Computed values

| Formula | Space group | Theory | Result |
|---|---|---|---|
| ZrTiMoN3 | P312 | r2SCAN | unit cell volume (12 atoms) 128.0 Å³; volume per atom 10.67 Å³ |
| VInNa$_{4}$O$_{6}$ | Cm | PET-OMAD-S+D3(BJ) (machine-learned potential) | cell volume 343.0 Å³; number of formula units Z 2 |
| alpha-Zn$_{3}$P$_{2}$ | P4$_{2}$/nmc | HSEsol | unit cell volume (Z = 8) 722.4 Å³ |
| B2 CuPd | Pm$\bar{3}$m | PET-OMat-S (machine-learned potential) | unit cell volume 27.24 Å³; number of formula units Z 1; volume per atom 13.62 Å³ |
| TaC | P3m1 | PBEsol | unit-cell volume 274.4 Å³; number of formula units Z 10 |
| Ni4AgCoSn2 | R3m | PET-OMat-S (machine-learned potential) | unit cell volume (hexagonal axes, 24 atoms) 336.4 Å³ |
| GaCa$_{3}$ | P4$_{2}$/n | r2SCAN | unit cell volume 1054 Å³; number of atoms in the cell 32 |
| La2O2Te | I4/mmm | PBEsol | conventional cell volume 215.8 Å³; number of atoms in the cell 10; volume per atom 21.58 Å³ |
| TiWTa$_{2}$ | Fm$\bar{3}$m | r2SCAN | volume of the unit cell 273.1 Å³; number of atoms in the cell 16 |
| V$_{27}$NbS$_{48}$ | C2/m | r2SCAN | volume of the unit cell (Z = 2) 2722 Å³ |
| Ca5Cu6O12 | P2/c | r2SCAN | volume of the conventional unit cell 560.7 Å³; number of atoms in the cell 46; volume per atom 12.19 Å³ |
| LuLiSi | F$\bar{4}$3m | r2SCAN | unit cell volume 222.8 Å³; number of formula units Z 4 |